DFT results

1. hexagonal-diamond Ge: vdW-DF-cx volume of the unit cell (4 atoms) 95.57 Å³
2. rock-salt ScP: HSE12s volume of the unit cell 150.1 Å³, number of formula units Z 4
3. Rb2B12H12 (space group Fm-3): DFT (r2SCAN) volume of the unit cell 1275 Å³, number of formula units Z 4
4. Cd4B6O13 (space group I-43m): DFT (r2SCAN) volume of the unit cell 475.6 Å³, number of formula units Z 2
5. PtRe (space group Pmma): DFT (r2SCAN) volume of the unit cell 59.16 Å³, number of atoms in the cell 4, volume per atom 14.79 Å³
6. NbV (space group Pm$\bar{3}$m): DFT-PBEsol volume of the unit cell 30.55 Å³, number of atoms in the cell 2
7. MgC2 (space group P42/mnm): DFT (LDA) volume of the unit cell (6 atoms) 72.94 Å³
8. Sc2MnCuC (space group P4/mmm): DFT (r2SCAN) (remark: not the ground state; doubtful) volume of the unit cell 78.56 Å³, number of atoms in the cell 5
9. ordered In$_2$SSe$_{0.5}$Te$_{1.5}$ (space group Imm2): MACE-MPA-0 (machine-learned potential) volume of the unit cell (20 atoms) 550.1 Å³
10. Ni2TiSi (space group Fm-3m): DFT (r2SCAN) volume of the unit cell (Z = 4) 189.4 Å³, volume per atom 11.84 Å³
11. Zn$_2$CdMgTe$_4$ (space group I$\bar{4}$2m): DFT-PBEsol volume of the unit cell 491.8 Å³, number of formula units Z 2
12. W$_3$Ta$_3$SiGe$_2$ (space group P$\bar{6}$): PET-OMat-S (machine-learned potential) volume of the unit cell (Z = 1) 144.4 Å³
13. ReWO$_6$ (space group P4/mmm): DFT-PBE volume of the unit cell (8 atoms) 110.8 Å³, volume per atom 13.85 Å³
14. Ta$_2$PbBa$_3$O$_9$ (space group P$\bar{3}$m1): DFT (LDA) volume of the unit cell (15 atoms) 229.2 Å³
15. Pb3Hg3Zn2Se8 (space group Cmm2): DFT-PBE volume of the unit cell (Z = 2) 1030 Å³
16. SnGe$_3$ (space group R3m): DFT-PBEsol volume of the unit cell (hexagonal axes) 308.5 Å³, number of formula units Z 3, volume per atom 25.71 Å³
17. AlNiRu$_2$ (space group P4/mmm): optPBE-vdW volume of the unit cell (4 atoms) 52.21 Å³, volume per atom 13.05 Å³
18. Au$_3$K$_4$Cs$_2$S$_2$ (space group Immm): DFT (LDA) volume of the unit cell (Z = 2) 674.1 Å³, volume per atom 30.64 Å³
19. NiAlNa$_2$O$_4$ (space group P2/m): DFT-PBEsol (remark: not the ground state) volume of the unit cell (8 atoms) 76.74 Å³
20. ScTaRu$_2$Si$_2$ (space group Pmn2$_1$): DFT (r2SCAN) volume of the unit cell (12 atoms) 182.5 Å³
21. ordered Zr$_{0.5}$Hf$_{0.5}$O$_2$ (space group R$\bar{3}$m): MACE-MPA-0 (machine-learned potential) volume of the unit cell (hexagonal axes) 200.9 Å³, number of atoms in the cell 18
22. hexagonal close-packed Mg: LAK volume of the unit cell 44.63 Å³, number of atoms in the cell 2
23. zvyagintsevite (PbPd$_3$): DFT (LDA) volume of the unit cell 64.12 Å³, number of atoms in the cell 4, volume per atom 16.03 Å³
24. ordered MgSi$_{0.5}$Ge$_{0.5}$P$_2$ (space group I$\bar{4}$): AM05 volume of the unit cell 349.2 Å³, number of atoms in the cell 16
25. FeCdBi$_2$O$_6$ (space group R3): DFT (r2SCAN) volume of the unit cell (hexagonal axes) 410.1 Å³, number of atoms in the cell 30
26. Ti$_2$HfScN$_4$ (space group P2/m): DFT (r2SCAN) volume of the unit cell (8 atoms) 83.78 Å³, volume per atom 10.47 Å³
27. CsCl-type IrAl: DFT (r2SCAN) volume of the unit cell 26.84 Å³, number of atoms in the cell 2, volume per atom 13.42 Å³
28. Co$_{12}$Ti$_2$P$_7$ (space group P$\bar{6}$): DFT (r2SCAN) volume of the unit cell (Z = 1) 231.8 Å³, volume per atom 11.04 Å³
29. NiAs-type SnPt: rev-vdW-DF2 volume of the unit cell (Z = 2) 85.28 Å³
30. InHf$_2$C MAX phase (space group P6$_3$/mmc): r2SCAN+D4 volume of the unit cell (8 atoms) 139.8 Å³, volume per atom 17.48 Å³
31. ordered Ge$_{0.25}$Si$_{0.75}$O$_2$ (space group R3m): MACE-MPA-0 (machine-learned potential) volume of the unit cell (hexagonal axes, 36 atoms) 656.2 Å³
32. Zn$_4$Se$_3$S (space group P$\bar{4}$3m): hybrid DFT (HSE06) volume of the unit cell 178.6 Å³, number of formula units Z 1